Simulation summary

r2SCAN+rVV10 run on NdW₆Te₈ in R-3 finished: ħω_p (largest principal component) = 1.83 eV, difference between the maximum and minimum plasma frequencies = 0.78 eV